compound  symmetry  functional  remark  result
hexagonal Mn3Sn  P63/mmc  HSEsol  other calculations of this phase find no net moment  total magnetic moment 12.57 μB per formula unit
NiBe2  Cmcm  DFT-r2SCAN  -  net moment m per formula unit 0.00 μB
Ag5AlS4  P21  r2SCAN+rVV10  -  total magnetic moment 0.00 μB per formula unit
Gd2Rh2Pd2P3  I-4m2  DFT-r2SCAN  -  net magnetic moment 13.96 μB per formula unit
Fe5CoPd4  Cmmm  DFT-r2SCAN  another spin order may be lower  total spin moment 18.10 μB/formula unit
DyCuS2  Pnma  DFT-r2SCAN  4f moments left out  total spin moment 0.00 μB/formula unit
Zr6PdZn  I4/mmm  DFT-r2SCAN  -  total spin moment 0.00 μB/formula unit
La5P4Br  I4/m  r2SCAN+rVV10  -  magnetic moment 0.00 μB per formula unit
L12 Pd3Fe  Pm-3m  DFT-PBEsol  -  total spin moment 4.31 μB/formula unit
FeCo4Mn  P6/mmm  HISS  another spin order may be lower  total spin moment 14.68 μB per formula unit
tellurium trioxide  R-3c  r2SCAN+U  -  net moment m per formula unit 0.00 μB
K2CuInSb2  Ibam  r2SCAN+rVV10  -  magnetic moment 0.00 μB per formula unit